## Pb2SeTe (R-3m)
r²SCAN+rVV10 results
effective mass of electrons in the (001) plane: 0.18 m₀
effective mass of electrons along the crystallographic c axis: 0.15 m₀